crystal  symmetry  theory  E_f [eV atom⁻¹]  experimental value
ThHfO₄  P2/c  r2SCAN  -4.0  -
KVN2  I-42d  r2SCAN  -0.9  -
LiMo₂BO₈  P2  r2SCAN  -2.2  -
Na₂Sr₂PbO₅  Cm  r2SCAN  -2.0  -
silver subfluoride (Ag₂F)  P3̄m1  r2SCAN  -0.8  formation enthalpy -211 kJ/mol (298.15 K)
ThFe2SiP  P4/mmm  r2SCAN  -0.7  -
Mg₂Au₄ZnPb  P6₃/mmc  r2SCAN  -0.4  -
tellurite (TeO₂)  -  HSE06  -0.9  formation enthalpy -77.1 kcal/mol (tellurite)
LiCdGaF₆  P3̄1c  PBE  -2.5  -
Bi₂ThO₄Se  P4/mmm  r2SCAN+rVV10  -2.3  -
Sb₂OS₂  P2₁/m  optB86b-vdW  -0.7  -
MgMoO₄  I4₁/amd  r2SCAN  -2.4  MgMoO4 (C2/m): formation enthalpy -329.9 kcal/mol (298 K)
Ba₂LuWO₆  Fm3̄m  r2SCAN  -3.1  -
ZrTiSi₂  P2₁/m  PET-MAD-S 1.6 (machine-learned potential)  -0.9  -
Au₃AsI  R3̄m  r2SCAN+D4  0.0  -
Sr₂La₂Cu₃O₁₀  I4/mmm  r2SCAN  -2.2  -